formula	symmetry	case	method	remark	result
FePd3Au2	Cmmm	-	r2SCAN	-	mean Bader charge (Fe) 0.86 e; mean Bader charge (Pd) -0.16 e; mean Bader charge (Au) -0.19 e
Zr2Pd3Pt4	C2/m	-	r2SCAN	-	interband ε2 (3 eV) 18; interband ε2 (5 eV) 9.8
NbCrPt6	P4/mmm	-	r2SCAN	-	shear modulus 104 GPa; Young's modulus 273 GPa; Poisson ratio 0.32; density 17.8 g/cm³; hydrostatic bulk modulus 248 GPa; universal anisotropy index 0.41
IrSi2	Cmce	-	r2SCAN	metallic, and in good metals electrons carry most of the heat	electronic thermal conductivity by Wiedemann Franz at 300 K 46 W/(m K); bulk over shear modulus 2.24; longitudinal sound speed 6.05 km/s; transverse sound speed 3.20 km/s; mean sound speed 3.58 km/s; Debye temperature 435 K; minimum lattice thermal conductivity 1.2 W/(m K)
Cs2HgSBr6	I4/mmm	-	r2SCAN+rVV10	-	distance to the next valence band 0.55 eV
AuF4	Fdd2	-	HSE06	-	calculated least direct gap 2.09 eV
PbInPuBr6	P-31c	-	r2SCAN+U	-	calculated band gap 1.66 eV
AlB6N4P3	R3m	+3% biaxial strain in the (0001) plane	r2SCAN	-	volume 9.6 Å³/atom
Zn2P2Se6	C2/m	-	r2SCAN+rVV10 and r2SCAN	-	electron Frohlich coupling 0.767; electron polaron binding 15 meV; electron polaron mass 0.23 m_e; hole Frohlich coupling 1.31; hole polaron binding 26 meV; hole polaron mass 0.72 m_e
K4CaSi3O9	Ama2	-	r2SCAN	-	electron mass (along c) 0.49 m_e; electron mass (along b) 0.49 m_e; electron mass (along a) 0.50 m_e
CoAu6	R-3m	-	PBEsol+DMFT	-	largest lasting moment of a d shell in the paramagnet 1.844 μB; largest instantaneous moment of a d shell 1.956 μB
Ba2NCl	R-3m	-	r2SCAN and r2SCAN+rVV10	-	highest polar longitudinal frequency 421 cm-1